NaLiBeF₄ (Cmcm, No. 63) was studied in r²SCAN, where its cell volume V equals 287.3 Å³, its number of formula units Z equals 4 and its volume per atom equals 10.26 Å³. 2H-CuGaO2 (P63/mmc) was studied in PBE, where its cell volume V equals 92.60 Å³, its number of formula units Z equals 2 and its volume per atom equals 11.58 Å³. Within PBE+D3(BJ), T2-MgAl₂C₂ (P3̄m1, No. 164) is found to have a cell volume V (5 atoms) of 56.29 Å³ and a volume per atom of 11.26 Å³. KFe₂SbO₅ (R3, No. 146) was studied in r2SCAN+U, where its cell volume V (hexagonal axes) equals 832.1 Å³ and its number of formula units Z equals 6. Within PBEsol, Au₂Ag₂Sn (C2/c, No. 15) is found to have a cell volume V of 359.3 Å³ and a number of formula units Z of 4. Th₂ZnSi₃ (P6̄m2, No. 187) was studied in r²SCAN, where its cell volume V equals 124.7 Å³, its number of formula units Z equals 1 and its volume per atom equals 20.78 Å³. Within PBE, Mg₇V₂O₉ (P3̄1m, No. 162) is found to have a cell volume V (Z = 1) of 173.9 Å³. CdAsTe₃ (C2/m, No. 12) was studied in PBE+D3(BJ), where its cell volume V equals 616.4 Å³ and its number of formula units Z equals 4.